Simulation summary

formula; space group; system; measured; functional; remark; result
Sc₂SiSe; P4/mmm, tetragonal; -; -; r2SCAN meta-GGA; -; "CIELAB lightness L* 70; colour parameter a* 0.00; colour coordinate b* 0.00; C* (CIELAB color) 0.00"
PtCu₃Zn; C2/m, monoclinic; -; -; r2SCAN meta-GGA; -; "400–700 nm absorption cross section per volume of a sphere in water in the small-particle limit 23 μm²/μm³; 700–1350 nm absorption cross section per volume of a sphere in water in the small-particle limit 3.5 μm²/μm³"
Pnma YFeO3(100) on Pnma YCrO3(100); -; -; -; r2SCAN+rVV10; -; "work of separation 3.50 J m⁻²; shortest distance across the interface 2.00 Å; interfacial dipole energy 0.01 eV"
AgAlTe₂; Pmn2₁, orthorhombic; -; AgAlTe2 (I-42d): band gap 2.27 eV; v2-sregTM; -; calculated lowest direct bandgap 0.375 eV
La₂Pt₄AgAs₃; P-4m2, tetragonal; -; -; r2SCAN meta-GGA; -; "⟨q_Bader⟩(La) 1.70 e; ⟨q_Bader⟩(Pt) -0.77 e; ⟨q_Bader⟩(Ag) -0.01 e; ⟨q_Bader⟩(As) -0.10 e"
Ba₂TaN₃; Cmce, orthorhombic; -; -; r2SCAN + spin-orbit coupling; -; "spin splitting of the valence band 0.00 meV; linear spin-splitting coefficient for holes 0.00 eV Å; spin-splitting energy ΔE (CB) 0.00 meV; coefficient α of the linear-in-k spin splitting in the conduction band 0.00 eV Å"
Nd₃OsO₇; Cmcm, orthorhombic; -; -; r2SCAN meta-GGA; -; magnitude of the Os spin magnetic moment with spin-orbit coupling, excluding 4f moments 1.29 μ_B
F-43m SiC(100) on Pn-3m SiC2N4(100); -; -; -; r2SCAN+rVV10; -; shortest distance across the interface 1.69 Å
BaPa(PO4)2; C2/c; -; -; r2SCAN shifted to the HSE06 gap; -; "lowest photon energy with direct absorption coefficient α_dir ≥ 1 μm⁻¹ 3.67 eV; calculated onset energy in excess of the band gap Eg 0.31 eV; lowest photon energy with direct absorption coefficient α_dir ≥ 10 μm⁻¹ 7.17 eV; α_direct at λ = 589 nm 0.00 per μm; ideal PCE at 0.5 μm absorber thickness (direct transitions only) 0.7 %"
MoC(10-10) on a TiB₂(10-11) substrate; -; -; -; r2SCAN+rVV10; -; "work of separation 4.26 J m⁻²; shortest distance across the interface 1.71 Å; contact potential difference Φ(MoC) − Φ(TiB₂) 0.723 eV"
Nb₂MoSn; P4₂/mmc, tetragonal; -; -; r2SCAN meta-GGA; -; phonon cutoff energy 33 meV
ordered In₀.₅Al₀.₅N; I-42d, tetragonal; conduction electrons; -; HSE06 + spin-orbit coupling; -; "maximum S²σ/τ at 300 K 1.9 ×10¹⁰ W/(m K² s); maximum S²σ/τ at 600 K 5.3 ×10¹⁰ W/(m K² s); maximum S²σ/τ at 900 K 9.5 ×10¹⁰ W/(m K² s)"
ordered BaGa₀.₅Al₀.₅; R3m, rhombohedral; (0001)-plane biaxial strain: +4.5%; -; LDA (VWN); -; DOS within ~0.2 eV of EF 0.820 states/eV per atom
ordered MgAu₅Al₀.₅Ga₀.₅; P-4m2, tetragonal; -; -; r2SCAN meta-GGA; doubtful: it includes the strain energy of another functional's geometry; ΔEf -0.25 eV atom⁻¹
Sb3As2; R-3m; -; -; r2SCAN+rVV10; metallic, and in good metals electrons carry most of the heat; "ratio of bulk to shear moduli (K/G) 2.15; longitudinal wave speed cL 4.16 km/s; sound velocity vT (shear mode) 2.23 km/s; vm 2.49 km/s; Debye temperature θD 253 K; glass limit of κ_lat 0.56 W/(m K)"
triclinic WO₃; -; N at the O position, Wyckoff 2i, at 0.22 0.03 1.01 in direct coordinates; -; HSE06 hybrid DFT; -; "charge-state transition level (1+/1−) referenced to the VBM 1.60 eV; charge-state transition level (1+/1−) under the CBM 1.37 eV"
ZrNb₃O₆; R-3, rhombohedral; -; -; r2SCAN + spin-orbit coupling; The undoped crystal's own electrons and holes change the coefficient by 10 μV/K or more up to 10¹⁸ per cm³ at 900 K, and the second set's often at heavier doping and lower temperature too. Those values hang on the gap, and on giving electrons and holes the same relaxation time. r2SCAN usually makes a gap too narrow. HSE06 gives these bands a gap of 1.93 eV; "intrinsic Seebeck coefficient along the a axis at 600 K 413 μV/K; intrinsic Seebeck coefficient along the a axis at 900 K 273 μV/K; intrinsic Scc(600 K) -82 μV/K; intrinsic Scc(900 K) -87 μV/K"
Ce3Si6N11; P4bm; -; -; r2SCAN meta-GGA; -; ΔEf -1.50 eV atom⁻¹
Au₂Sb; Cmcm, orthorhombic; -; -; r2SCAN meta-GGA; -; "reflectance (λ = 450 nm) 64 %; reflectance (λ = 550 nm) 72 %; reflectance (λ = 633 nm) 77 %; reflectance (λ = 650 nm) 77 %"
Bi₁₂MnO₂₀; C2, monoclinic; -; -; r2SCAN+U shifted to the HSE06 gap; -; "refractive index in the long-wavelength limit 2.29; electronic contribution to the dielectric constant 5.27; refractive index n (λ = 589 nm) 2.38; long-wavelength birefringence 0.029; 589 nm birefringence 0.042; lowest photon energy with direct absorption coefficient α_dir ≥ 1 μm⁻¹ 3.23 eV"
KV4O8; C2/m; -; -; r2SCAN+U; -; "per-atom electron population of the occupied K(3p) states 6.0; K 3p-band center vs. VBM (occupied states) -13.72 eV; per-atom electron population of the occupied V(3d) states 3.0; V 3d-band center vs. VBM (occupied states) -3.70 eV; per-atom electron population of the occupied O(2p) states 4.9; O 2p-band center vs. VBM (occupied states) -4.41 eV"
S in place of Si at the interface of GaP on Si(001); -; 1.69×10¹⁴ per cm²; -; r2SCAN meta-GGA; -; energy change on moving the impurity from bulk silicon to the interface -0.25 eV
GeSi3; P-4m2; +4.5% shear strain between [100] and [001]; -; PBEsol on HSE06 bands + spin-orbit coupling; -; directionally averaged hole mobility at 300 K 2465 cm²/(V s)
K4U3ZrSe8; R-3m; -; -; r2SCAN+rVV10; -; "U-site μ_spin magnitude (incl. SOC) 2.47 μ_B; Zr-site μ_spin magnitude (incl. SOC) 0.60 μ_B"
BiSbTe; Pnma; at 600 K; -; r2SCAN+rVV10; -; "frequency at 50% cumulative lattice thermal conductivity 30 cm-1; frequency at 90% cumulative lattice thermal conductivity 109 cm-1"
InSn; P-6m2, hexagonal; -; -; HSE06 hybrid DFT; -; DOS within ~0.2 eV of EF 0.498 states/eV per atom
Ge₀.₉₃₇₅Si₀.₀₆₂₅/Zn₀.₈₇₅Hg₀.₁₂₅Se interface (substrate: Ge(110)); -; -; -; HSE06 + spin-orbit coupling; this method failed a lab check: barrier for electrons; CBO (Zn0.875Hg0.125Se − Ge0.9375Si0.0625) -0.090 eV
Ca₅AgAl₂; I4/mcm, tetragonal; -; -; r2SCAN meta-GGA; -; "400–700 nm absorption cross section per volume of a sphere in water in the small-particle limit 52 μm²/μm³; 700–1350 nm absorption cross section per volume of a sphere in water in the small-particle limit 5.5 μm²/μm³"
V₅Ru₄Pt; P4/mmm, tetragonal; -; -; r2SCAN meta-GGA; -; net spin moment 0.10 Bohr magnetons per atom
SeBr₂Cl₃F₆; C2/m, monoclinic; -; -; r2SCAN+rVV10; -; "plasma frequency 2.99 eV; Fermi velocity vF (rms) 8.65 ×10⁵ m/s; bulk resistivity × electron mean free path 49.2 ×10⁻¹⁶ Ω m²; ωp,min 0.06 eV; largest principal plasma frequency 4.58 eV; resistivity × MFP along the best axis 23.2 ×10⁻¹⁶ Ω m²"
MgAu/SiGe(110) Schottky contact; -; -; -; r2SCAN with HSE06 band edges; this method failed its lab check; "φBn 0.84 eV; φBp 0.20 eV"
chalcopyrite Ga2AsP; I-42d; C on As's site, in the growth that favours it most; -; r2SCAN with HSE06 band edges; -; "defect formation energy ΔHD,q (q = 0, EF = EV) 2.30 eV; defect formation energy ΔHD,q (q = -1, EF = EV) 2.34 eV"